DFT results

With HSE, we obtain for ZrPt3B (Pm-3m, cubic) a unit cell volume (5 atoms) of 76.43 Å³.
With r2SCAN+rVV10, we obtain for In3AlN4 (Cm, monoclinic) a unit cell volume (16 atoms) of 225.1 Å³ and a volume per atom of 14.07 Å³.